According to GGA-PBEsol, zinc-blende GaSb (+2% biaxial strain in the (110) plane) has a density of 5.414 g/cm³, a mean distance to the nearest neighbour of 2.661 Å, a shortest distance from Ga to its first shell of neighbours of 2.661 Å, a longest distance from Ga to its first shell of neighbours of 2.684 Å and a strain normal to the (110) plane of -1.064 %. Measurements on unstrained GaSb (F-43m) find a density of 5.62 g/cm³ (298 K).